First-principles data

| Crystal | Symmetry | Functional | Remark | Result |
|---|---|---|---|---|
| ScPdIn$_5$ | P4/mmm | DFT (r2SCAN) | metallic, and in good metals electrons carry most of the heat | electronic thermal conductivity by Wiedemann Franz at 300 K 43 W/(m K); bulk over shear modulus 2.87; longitudinal sound speed 3.74 km/s; transverse sound speed 1.82 km/s; mean sound speed 2.05 km/s; Debye temperature 217 K; minimum lattice thermal conductivity 0.52 W/(m K) |
| Pt3Cd | Pm-3m | DFT (r2SCAN) | metallic, and in good metals electrons carry most of the heat | electronic thermal conductivity by Wiedemann Franz at 300 K 57 W/(m K); bulk over shear modulus 3.80; longitudinal sound speed 3.97 km/s; transverse sound speed 1.75 km/s; mean sound speed 1.98 km/s; Debye temperature 233 K; minimum lattice thermal conductivity 0.65 W/(m K) |
| Y$_8$As$_3$S$_4$ | C2/m | DFT (r2SCAN) | metallic, and in good metals electrons carry most of the heat | electronic thermal conductivity by Wiedemann Franz at 300 K 16 W/(m K); bulk over shear modulus 1.57; longitudinal sound speed 5.60 km/s; transverse sound speed 3.29 km/s; mean sound speed 3.65 km/s; Debye temperature 378 K; minimum lattice thermal conductivity 0.82 W/(m K) |
| YRh$_4$Si$_2$ | Pnma | DFT (r2SCAN) | metallic, and in good metals electrons carry most of the heat | electronic thermal conductivity by Wiedemann Franz at 300 K (PBEsol) 12 W/(m K); bulk over shear modulus 2.64; longitudinal sound speed 5.75 km/s; transverse sound speed 2.88 km/s; mean sound speed 3.23 km/s; Debye temperature 392 K; minimum lattice thermal conductivity 1.1 W/(m K) |
| TiV2Si2 | P4/mbm | DFT (r2SCAN) | metallic, and in good metals electrons carry most of the heat | electronic thermal conductivity by Wiedemann Franz at 300 K 17 W/(m K); bulk over shear modulus 1.46; longitudinal sound speed 8.38 km/s; transverse sound speed 5.02 km/s; mean sound speed 5.55 km/s; Debye temperature 693 K; minimum lattice thermal conductivity 1.8 W/(m K) |
| SrRu$_2$GeAs | I4mm | DFT (r2SCAN) | metallic, and in good metals electrons carry most of the heat | electronic thermal conductivity by Wiedemann Franz at 300 K 29 W/(m K); bulk over shear modulus 1.50; longitudinal sound speed 4.72 km/s; transverse sound speed 2.80 km/s; mean sound speed 3.10 km/s; Debye temperature 345 K; minimum lattice thermal conductivity 0.80 W/(m K) |
| NbSe$_3$ (niobium triselenide) | P2$_1$/m | r²SCAN+rVV10 | metallic, and in good metals electrons carry most of the heat | electronic thermal conductivity by Wiedemann Franz at 300 K (PBEsol) 2.9 W/(m K); bulk over shear modulus 1.67; longitudinal sound speed 3.59 km/s; transverse sound speed 2.07 km/s; mean sound speed 2.30 km/s; Debye temperature 246 K; minimum lattice thermal conductivity 0.55 W/(m K) |
| Er$_2$Rh$_3$Si | R-3m | DFT (r2SCAN) | metallic, and in good metals electrons carry most of the heat | electronic thermal conductivity by Wiedemann Franz at 300 K 29 W/(m K); bulk over shear modulus 2.58; longitudinal sound speed 4.69 km/s; transverse sound speed 2.37 km/s; mean sound speed 2.66 km/s; Debye temperature 309 K; minimum lattice thermal conductivity 0.80 W/(m K) |